Simulation summary

Calculations on MgCdZnO3 in P3m1 with GGA-PBEsol yield a volume of the conventional unit cell of 64.07 Å³ and a number of formula units Z of 1.
Calculations on ScHfCu2 in P4/mmm with GGA-PBEsol yield a volume of the unit cell of 65.94 Å³ and a number of atoms in the cell of 4.
With WC, we obtain for CuBiO2 in R-3m a cell volume (hexagonal axes, 12 atoms) of 156.9 Å³.
Calculations on Ga2AlN3 in Cc with PET-MAD-S 1.6 (machine-learned potential) yield a unit cell volume (Z = 4) of 265.3 Å³ and a volume per atom of 11.05 Å³.
With r²SCAN, we obtain for HfTi3O8 in P2/m a unit cell volume (12 atoms) of 131.1 Å³ and a volume per atom of 10.93 Å³.
With GGA-PBEsol, we obtain for In in Im-3m a volume of the unit cell of 51.56 Å³ and a number of atoms in the cell of 2.
With r²SCAN, we obtain for antiperovskite Co3ZnN a cell volume V (5 atoms) of 51.45 Å³.
Calculations on BiSnMoO6 in P42nm with r2SCAN+U yield a unit cell volume (18 atoms) of 237.6 Å³ and a volume per atom of 13.20 Å³.
With r2SCAN+D4, we obtain for LuAgSe2 in I41md a volume of the conventional unit cell of 374.7 Å³ and a number of formula units Z of 4.
Calculations on HfNiSi4 in C2/m with DFT-LDA yield a conventional cell volume (Z = 2) of 178.8 Å³.
Calculations on Rb2SnBr2Cl4 in I4/mmm with PET-OMat-S+D3(BJ) (machine-learned potential) yield a unit cell volume of 554.5 Å³ and a number of formula units Z of 2.
With GGA-PBEsol, we obtain for CaPt3P in I4mm a volume of the conventional unit cell (Z = 2) of 170.9 Å³.
With r²SCAN, we obtain for Ba4Ga in I4/m a volume of the unit cell (Z = 2) of 510.0 Å³ and a volume per atom of 51.00 Å³.
With DFT-LDA, we obtain for LiZr2NiIn in Cmmm a unit cell volume (20 atoms) of 346.7 Å³.
With r2SCAN+rVV10, we obtain for Cs3Nb(O2)4 in I-42m a unit-cell volume of 442.6 Å³ and a number of atoms in the cell of 24.
With SevenNet-l3i5 (machine-learned potential), we obtain for ZnSc2O4 in Fd-3m a cell volume V (Z = 8) of 682.8 Å³ and a volume per atom of 12.19 Å³.